At the r²SCAN level, EuCu2Ge2 in I4/mmm shows a unit cell volume of 176.6 Å³ and a number of atoms in the cell of 10.
According to PBEsol+D3, LaBi in P4/mmm has a unit cell volume (Z = 1) of 60.03 Å³.